RhCs4O5 (I4, no. 79) by r²SCAN => electron DOS effective mass 16 m₀, effective density of states in the conduction band at 300 K 1.6e+21 per cm³, energy separation to the next conduction band of the same spin 0.08 eV, hole eff. mass 21 m₀, DOS effective mass m*_DOS (holes) 20 m₀, Nv at 300 K 2.2e+21 per cm³